Calculated properties

GGA-PBE gives orthorhombic Tl2SrSiS4 [#40] a unit cell volume of 861.8 Å³ and a number of formula units Z of 4.
rMS-RPBEl gives hexagonal intermetallic LaPtSn [#187] a unit cell volume (Z = 1) of 74.35 Å³.
r2SCAN+rVV10 gives triclinic TiNS4 [#2] a unit cell volume of 262.1 Å³ and a number of atoms in the cell of 12.
SevenNet-0 (machine-learned potential) predicts that tetragonal barium strontium titanium oxide BaSrTi2O6 [#107] (remark: doubtful: the cell's symmetry or starting geometry may have kept it from a lower structure) has a unit cell volume (20 atoms) of 259.6 Å³.
r²SCAN predicts that trigonal SiC [#164] has a cell volume of 250.3 Å³, a number of atoms in the cell of 24 and a volume per atom of 10.43 Å³.
PBE+D3(BJ) predicts that trigonal Zn2SbBr [#156] has a unit-cell volume (4 atoms) of 115.0 Å³.
r²SCAN gives HoCu4Al8 [I4/mmm] a cell volume of 387.4 Å³, a number of atoms in the cell of 26 and a volume per atom of 14.90 Å³.
Stillinger-Weber (force field) predicts that Hg6Zn4Se2TeS7 [Pm] has a cell volume of 482.4 Å³ and a number of formula units Z of 1.
r2SCAN+rVV10 gives Sr2ZnBi5 [I4mm] a unit cell volume (16 atoms) of 496.0 Å³.
r²SCAN gives Pd5AgAs [P4/mmm] a unit cell volume (7 atoms) of 111.5 Å³.
r²SCAN gives trigonal K2S2O6 [#150] a unit cell volume of 520.8 Å³, a number of formula units Z of 3 and a volume per atom of 17.36 Å³.
r²SCAN gives orthorhombic titanium cobalt silicide TiCoSi [#62] a cell volume of 154.4 Å³ and a number of atoms in the cell of 12.
GGA-PBEsol predicts that β-ThCl4 has a cell volume of 535.0 Å³ and a number of formula units Z of 4.
GGA-PBEsol gives CaAg2TeSe4 [Imma] a volume of the unit cell (32 atoms) of 730.1 Å³.
GGA-PBEsol gives tetragonal intermetallic AuAgSn4 [#119] a unit-cell volume (12 atoms) of 282.5 Å³.
r²SCAN predicts that zinc-blende GaSb [F-43m] has a cell volume of 229.5 Å³ and a number of atoms in the cell of 8.